Simulation summary

r2SCAN+U predicts that MoVFeO7 (No. 2) has an isochoric heat capacity (50 K) of 36 J/(mol K), an isochoric heat capacity (100 K) of 85 J/(mol K), an isochoric heat capacity (200 K) of 149 J/(mol K), an isochoric heat capacity (298 K) of 183 J/(mol K), an isochoric heat capacity (600 K) of 225 J/(mol K) and an isochoric heat capacity (1000 K) of 240 J/(mol K). r2SCAN, harmonic, at constant volume predicts that PbBaSi2O6 (No. 63) has a harmonic heat capacity at 298 K by r2SCAN of 177 J/(mol K). r2SCAN+rVV10 predicts that amorphous Si79Al21 oxide (remark: a learned potential made the glass) has a vibrational entropy at 300 K of 1.70 k_B per atom and a zero-point energy of 102 meV/atom. PBEsol+DMFT gives Pt3Co3ReMn2V3 (No. 2) (ε_biax = -0.75% in the (100) plane) an electronic heat capacity coefficient γ of 93.58 mJ/(mol K²). r2SCAN meta-GGA predicts that Cu3Au4Ga2 (C2/m) has an energy above hull of 45 meV/atom, a cohesive energy of 3.53 eV/atom, a states at Fermi level of 0.29 per eV per atom, an unenhanced Sommerfeld coefficient of 6.12 mJ/(mol K²), a density of 13.74 g/cm³ and a formation energy with spin-orbit coupling of -0.091 eV/atom. r2SCAN meta-GGA predicts that Al9Co3U2 (No. 63) has an energy above hull of 21 meV/atom, a cohesive energy of 4.48 eV/atom, a states at Fermi level of 0.35 per eV per atom, an unenhanced Sommerfeld coefficient of 11.5 mJ/(mol K²), a density of 6.79 g/cm³ and a formation energy with spin-orbit coupling of -0.386 eV/atom. PET-OMAD-S (machine-learned potential) gives InGa2PAs2 (Cm) a lowest optical phonon at the zone centre (negative if imaginary) of 57.11 cm⁻¹, a mean linear thermal expansion coefficient at 300 K of 5.319 10⁻⁶/K, a mean Grüneisen parameter at 300 K of 0.624, a heat capacity at constant pressure at 300 K of 139.02 J/(mol K) and an entropy at 298.15 K of 204.24 J/(mol K). r2SCAN meta-GGA gives Ti2Sn (Cmcm) an energy above hull of 26 meV/atom, a cohesive energy of 4.57 eV/atom, a states at Fermi level of 0.67 per eV per atom, an unenhanced Sommerfeld coefficient of 4.74 mJ/(mol K²), a density of 6.38 g/cm³ and a formation energy with spin-orbit coupling of -0.358 eV/atom.